Simulation summary

hexagonal YInO₃ (P6₃cm) by r2SCAN (on a learned potential's structures, which DFT didn't relax again where its forces were small, with any size correction from that potential's own relaxations) => E_m (Cu_i, lowest-barrier path) 0.654 eV